Computed values

- GaAtBr (space group P1, triclinic): r2SCAN+rVV10 m$_e$* 0.35 m0
- K$_3$Mn$_2$I$_2$Cl$_5$ (space group I4/mmm, tetragonal): r2SCAN+U+rVV10 m$_e$* 2.00 m0
- Sr2Al2GeO7 (space group P21): r²SCAN m$_e$* 0.46 m0
- C12H18N8O2 (space group P-1): r2SCAN+rVV10 m$_e$* 5.90 m0
- BaSr$_2$SnCl$_8$ (space group Pmmm, orthorhombic): r2SCAN+rVV10 m$_e$* 1.40 m0
- PoBiBr (space group P3m1, trigonal), +2% strain applied along the [11$\bar{2}$0] axis: r2SCAN+D3(BJ) m$_e$* 0.14 m0
- NH4CuPO4·H2O (space group Pmn21): r2SCAN+rVV10 m$_e$* 4.70 m0
- Cs$_3$ScNp$_2$Te$_6$ (space group C2/m, monoclinic): r2SCAN+rVV10 m$_e$* 0.50 m0
- Ca3Sc3Sn2TaO14 (space group P321): PBEsol m$_e$* 0.55 m0
- Cr$_3$V(PO$_4$)$_6$ (space group P1, triclinic): r2SCAN+U m$_e$* 7.60 m0
- NaGaAsH (space group P6$_3$mc, hexagonal): r²SCAN m$_e$* 0.11 m0
- Pb$_2$ZrSnO$_6$ (space group Pmm2, orthorhombic): MS1 m$_e$* 0.35 m0
- Al$_2$GaPAs$_2$ (space group Imm2, orthorhombic), +6.75% shear, axes [100] and [001]: LDA (remark: doubtful: the differences between the cells may be largely numerical noise or rounding) m$_e$* 0.32 m0
- Rb$_2$AlH$_5$ (space group P4/mmm, tetragonal): r²SCAN m$_e$* 0.53 m0
- CaBeSbH (space group P3m1, trigonal): r²SCAN m$_e$* 0.47 m0
- Pb$_2$Hg$_2$ZnTe$_5$ (space group I$\bar{4}$m2, tetragonal): AM05 m$_e$* 0.40 m0
- Ba$_2$ScBiO$_6$ (space group R$\bar{3}$, rhombohedral), with the lattice vectors of Pb$_2$ScBiO$_6$: PBEsol m$_e$* 0.54 m0
- PNbO4 (space group C2/c): PBEsol m$_e$* 0.74 m0
- Rb$_3$Pr$_2$PmS$_6$ (space group C2/m, monoclinic): r2SCAN+rVV10 m$_e$* 0.56 m0
- Ga$_2$O$_3$ (space group C2/m, monoclinic): PBEsol m$_e$* 0.23 m0 [experimental value: Ga2O3 (β, C2/m): electron mass 0.28 m_e]
- ordered ZnSe$_{0.8}$Te$_{0.2}$ (space group R3m, rhombohedral): LDA m$_e$* 0.08 m0
- β-Si3N4 (space group P63/m), -2.4% uniaxial strain along [0001], other dimensions held: PBEsol (remark: doubtful) m$_e$* 0.68 m0 [experimental value: Si3N4 (amorphous): electron mass 0.5 m_e (film, approximate value)]
- Ca(O$_2$)Br (space group C2/m, monoclinic): r²SCAN m$_e$* 3.50 m0
- Ba$_2$PtAmO$_6$ (space group C2/m, monoclinic): r²SCAN m$_e$* 4.30 m0